DFT results

Ca2CoSbO6 (P21/c, #14) by HSE06 hybrid DFT -> calculated direct gap Eg^dir 2.87 eV, calculated band gap with SOC 2.85 eV
BaHgS2 (Pmc21, #26) by r²SCAN+rVV10 -> calculated direct gap Eg^dir 1.49 eV, calculated band gap with SOC 1.43 eV
Ba4Sn3O10 (I4/mmm, #139) by HSE06 hybrid DFT -> calculated direct gap Eg^dir 3.50 eV, calculated band gap with SOC 3.22 eV, crystallographic density Dx 6.96 g/cm3, energy relative to competing phases 0 meV/atom
Rb5IrO6 (C2/m, #12) by HSE06 hybrid DFT -> calculated direct gap Eg^dir 1.02 eV
K3Ca(AsO4)2 (C2/m, #12) by r2SCAN meta-GGA -> calculated direct gap Eg^dir 1.55 eV
scheelite-type NH4TcO4 by HSE06 hybrid DFT -> calculated direct gap Eg^dir 4.85 eV, calculated band gap with SOC 4.85 eV
Ba3AgF7 (Cmcm, #63) by HSE06 hybrid DFT -> calculated direct gap Eg^dir 4.80 eV, calculated band gap with SOC 4.72 eV
LiNp2VO8 (Cmmm) by HSE06 hybrid DFT -> calculated direct gap Eg^dir 0.97 eV